Cd$_2$SSe [P$\bar{4}$m2] by PET-OMAD-S (machine-learned potential) → unit cell volume 105.5 Å³, number of formula units Z 1